DFT results

Compound & Symmetry & Functional & Result \\
\hline
Fe₆GaAl & Cmmm & r2SCAN & unit cell volume 772.5 Å³; number of formula units Z 8; volume per atom 12.07 Å³ \\
LaLuP₂ & Imma & PBEsol & unit cell volume (Z = 8) 753.2 Å³; volume per atom 23.54 Å³ \\
PbHgSe₂ & C2/m & PBEsol & unit cell volume (16 atoms) 406.6 Å³ \\
Ta₂₄Os₅Au₃ & Im-3 & r2SCAN & conventional cell volume (64 atoms) 1101 Å³ \\
BiCuMnGeO₆ & Pnma & r²SCAN+U & conventional cell volume 506.8 Å³; number of atoms in the cell 40 \\
Ba₂SeH₂ & I4/mmm & PBEsol & conventional cell volume (10 atoms) 233.0 Å³ \\
RhPtCuAl₃ & P4mm & PET-OMat-S (machine-learned potential) & unit cell volume 83.29 Å³; number of formula units Z 1 \\
GeSn₄ & R-3m & SevenNet-l3i5 (machine-learned potential) & unit cell volume (hexagonal axes) 1000 Å³; number of formula units Z 6 \\
Ta₃Ni₂ & I4/mmm & r2SCAN & cell volume V 150.6 Å³; number of atoms in the cell 10; volume per atom 15.06 Å³ \\
Cu₂Mo₄O₁₃ & P-1 & r2SCAN & unit-cell volume (Z = 1) 259.7 Å³; volume per atom 13.67 Å³ \\
Au₅Ag & Cmmm & PET-MAD-S 1.6 (machine-learned potential) & volume of the conventional unit cell (Z = 2) 212.9 Å³ \\
GeO₂ & Pna2₁ & PBEsol & unit cell volume 186.8 Å³; number of formula units Z 4 \\